DFT results

Compound, Space group, Functional, Result
BaSrCu2Zn2, "P-3m1, No. 164", WC, unit cell volume 142.5 Å³; number of formula units Z 1
SrHg4S5, "R-3m, No. 166", PBEsol, "unit cell volume (hexagonal axes, 30 atoms) 648.1 Å³"
La2Pd2Ge, "Immm, No. 71", MACE-MPA-0 (machine-learned potential), unit cell volume (Z = 2) 232.0 Å³
In2GeO2, "Cmcm, No. 63", r2SCAN, unit cell volume (Z = 24) 2322 Å³; volume per atom 19.35 Å³